Mg2Ga2Te5 in P-3m1 | r2SCAN+rVV10 | Bader partial charge averaged over Mg sites: 1.64 e | Bader partial charge averaged over Ga sites: 0.70 e | Bader partial charge averaged over Te sites: -0.94 e
Tb2Tl in Pmmn | r2SCAN | total m_s (with SOC, excl. 4f): 0.91 μB per formula unit
Hf2SnC (hafnium tin carbide) in R3m | r2SCAN | bare intraband plasma frequency ħω_p: 5.30 eV | minimum unscreened plasma energy over polarizations: 3.14 eV | lowest plasmon frequency: 17.41 eV | percentage of solar radiation absorbed by an opaque slab: 46 % | visible light transmittance of a 10 nm film: 28 % | spectral width of the hyperbolic regime: 0.00 eV
Zr2PTe2 in R-3m | r2SCAN+rVV10 | bulk modulus B: 45 GPa
Tb4PdGa12 in Im-3m | r2SCAN | formation energy per atom: -0.66 eV per atom
BaCaMgP2 in Cmc2_1 | r2SCAN and r2SCAN+rVV10 | largest electro-optic tensor element r_ij: 4.42 pm/V | max. electro-optic FOM (n³r): 89.0 pm/V | largest electro-optic n³r normalised to the permittivity along the field: 5.11 pm/V
Ag4SnSe5 in I4/m | r2SCANh | mass per unit volume: 7.19 g/cm^3 | E_compound − E_competing phases: 68 meV atom⁻¹
Y5Mg4Ag in P4/mmm | r2SCAN | V_zz(Ag): -3.41 ×10²¹ V/m² | η_Q(Ag): 0.00